DFT results

1. Zr2FeSi2(20-1) (C2/m, #12): DFT (r2SCAN) (remark: on (20−1), O next to Zr, H to Fe and Zr) r2SCAN activation energy for dissociation of adsorbed H2O 0.46 eV, E_ads(dissociated H2O, adjacent fragments, r2SCAN) -1.50 eV, r2SCAN transition-state energy for H2O dissociation -0.505 eV